Calculated properties

r2SCAN predicts that Ga8As7P [F-43m] has a powder d of 81.6 pm/V, a largest d with pump and harmonic polarised alike of 112 pm/V, a refractive index of 3.356 and a Miller ratio of 0.076 pm/V. As measured, GaAs0.875P0.125 (alloy) has a refractive index of 3.35 (polycrystal, at 1030 nm, 87 K, Se- or Te-doped, n~1e18 cm-3).

r2SCAN gives strontium nickelate [P6$_{3}$mc, no. 186] a powder d of 1.82 pm/V, a largest d with pump and harmonic polarised alike of 2.17 pm/V and a Miller ratio of 0.018 pm/V.

r2SCAN predicts that ZnNa₂B₆O₁₁ [C2/c] has a powder d of 0.00 pm/V and a largest d with pump and harmonic polarised alike of 0.00 pm/V.

r2SCAN predicts that SrAsO$_{3}$ [P1, no. 1] has a powder d of 1.86 pm/V, a largest d with pump and harmonic polarised alike of 3.69 pm/V and a Miller ratio of 0.236 pm/V.

r2SCAN gives In$_{2}$SeS$_{2}$ [I4$_{1}$md, no. 109] a powder d of 3.98 pm/V, a largest d with pump and harmonic polarised alike of 9.77 pm/V and a Miller ratio of 0.073 pm/V.

r2SCAN gives β-lithium phosphate a powder d of 0.17 pm/V, a largest d with pump and harmonic polarised alike of 0.26 pm/V and a Miller ratio of 0.057 pm/V.

r2SCAN gives Ag3TaSe2S2 [Cmm2] a powder d of 3.39 pm/V, a largest d with pump and harmonic polarised alike of 5.14 pm/V and a Miller ratio of 0.057 pm/V.

r2SCAN predicts that Mg$_{3}$Te$_{2}$Se [Cc, no. 9] has a powder d of 6.30 pm/V, a largest d with pump and harmonic polarised alike of 8.80 pm/V and a Miller ratio of 0.116 pm/V.

r2SCAN gives K2SrCdSb2 [Pmc21] a powder d of 36.0 pm/V, a largest d with pump and harmonic polarised alike of 76.4 pm/V and a Miller ratio of 0.081 pm/V.

r2SCAN gives RbSc(SeO$_{3}$)$_{2}$ [P6$_{3}$mc, no. 186] a powder d of 0.61 pm/V, a largest d with pump and harmonic polarised alike of 1.04 pm/V and a Miller ratio of 0.064 pm/V.

r2SCAN gives InP4N7 [Pmn21] a powder d of 4.88 pm/V, a largest d with pump and harmonic polarised alike of 7.68 pm/V and a Miller ratio of 0.082 pm/V.

r2SCAN predicts that Cd$_{4}$ZnSe$_{5}$ [R3m, no. 160] has a powder d of 26.2 pm/V, a largest d with pump and harmonic polarised alike of 43.4 pm/V and a Miller ratio of 0.153 pm/V.

r2SCAN gives ScAsO$_{3}$ [R3m, no. 160] a powder d of 4.95 pm/V, a largest d with pump and harmonic polarised alike of 6.45 pm/V and a Miller ratio of 0.239 pm/V.

r2SCAN gives Sr2AlSbS5 [Cmc21] a powder d of 5.67 pm/V, a largest d with pump and harmonic polarised alike of 7.22 pm/V and a Miller ratio of 0.044 pm/V.

r2SCAN gives HgBeS$_{2}$ [I-42d, no. 122] a powder d of 22.8 pm/V, a largest d with pump and harmonic polarised alike of 31.1 pm/V and a Miller ratio of 0.125 pm/V.

r2SCAN predicts that La2Ti2O7 [P21] has a powder d of 5.56 pm/V, a largest d with pump and harmonic polarised alike of 10.0 pm/V and a Miller ratio of 0.077 pm/V.

r2SCAN predicts that LaYS$_{2}$F$_{2}$ [P4mm, no. 99] has a powder d of 2.68 pm/V, a largest d with pump and harmonic polarised alike of 4.34 pm/V and a Miller ratio of 0.034 pm/V.

r2SCAN gives K$_{2}$CaZr(C$_{2}$O$_{4}$)$_{4}$·8H$_{2}$O [I-4, no. 82] a powder d of 0.39 pm/V, a largest d with pump and harmonic polarised alike of 0.54 pm/V and a Miller ratio of 0.142 pm/V.

r2SCAN gives BaBeSiO4 [Cm] a powder d of 1.20 pm/V, a largest d with pump and harmonic polarised alike of 2.01 pm/V and a Miller ratio of 0.198 pm/V.

r2SCAN predicts that AgGaS2 [Pna21] has a powder d of 9.18 pm/V, a largest d with pump and harmonic polarised alike of 19.8 pm/V and a Miller ratio of 0.068 pm/V.

r2SCAN gives Si$_{3}$As$_{4}$ [P-43m, no. 215] a powder d of 155 pm/V, a largest d with pump and harmonic polarised alike of 211 pm/V, a refractive index of 3.661 and a Miller ratio of 0.081 pm/V.

r2SCAN gives Mg$_{2}$HgZn$_{2}$Se$_{5}$ [I-4m2, no. 119] a powder d of 21.6 pm/V, a largest d with pump and harmonic polarised alike of 29.5 pm/V and a Miller ratio of 0.169 pm/V.

r2SCAN predicts that Zr$_{2}$RuPdSb$_{2}$ [I-42d, no. 122] has a powder d of 31.9 pm/V, a largest d with pump and harmonic polarised alike of 43.6 pm/V and a Miller ratio of 0.008 pm/V.

r2SCAN predicts that Na$_{4}$Al$_{3}$Si$_{3}$O$_{12}$I [P-43n, no. 218] has a powder d of 0.32 pm/V, a largest d with pump and harmonic polarised alike of 0.44 pm/V, a refractive index of 1.533 and a Miller ratio of 0.131 pm/V.

r2SCAN predicts that MgHg$_{2}$Te$_{3}$ [Cmc2$_{1}$, no. 36] has a powder d of 80.6 pm/V, a largest d with pump and harmonic polarised alike of 162 pm/V and a Miller ratio of 0.172 pm/V.

r2SCAN predicts that Ba3SrY2Sb2O12 [R3] has a powder d of 0.12 pm/V, a largest d with pump and harmonic polarised alike of 0.17 pm/V and a Miller ratio of 0.005 pm/V.

r2SCAN gives GaSbO4 [I41md] a powder d of 0.16 pm/V, a largest d with pump and harmonic polarised alike of 0.23 pm/V and a Miller ratio of 0.005 pm/V.

r2SCAN predicts that barium titanate [C222$_{1}$, no. 20] has a powder d of 1.01 pm/V, a largest d with pump and harmonic polarised alike of 1.39 pm/V and a Miller ratio of 0.014 pm/V.

r2SCAN gives MgZnO$_{2}$ [P3m1, no. 156] a powder d of 2.06 pm/V, a largest d with pump and harmonic polarised alike of 2.86 pm/V and a Miller ratio of 0.107 pm/V.